formula  symmetry  case  functional  result
Mg<sub>3</sub>Pd<sub>2</sub>PtIn<sub>3</sub>  P-62m  -  r2SCAN meta-GGA  quadrupole coupling size (In) 94.3 MHz; highest NQR line (In) 15.4 MHz
Ni<sub>8</sub>N  Fm-3m  (111)-oriented surface, d<sub>slab</sub> = 4.1 Å  r2SCAN meta-GGA  work function 5.1 eV
Mg<sub>2</sub>TeS  R3m  -  r²SCAN+rVV10  electron density of states mass 0.26 m_e; effective density of conduction states at 300 K 3.4e+18 per cm³; distance to the next conduction band 2.33 eV; hole mass 0.95 m_e; hole density of states mass 2.7 m_e; effective density of valence states at 300 K 1.1e+20 per cm³
SrSeO<sub>4</sub>  P2<sub>1</sub>/c  (001)-oriented surface, d<sub>slab</sub> = 6.9 Å  DFT (PBEsol)  surface electron affinity 3.8 eV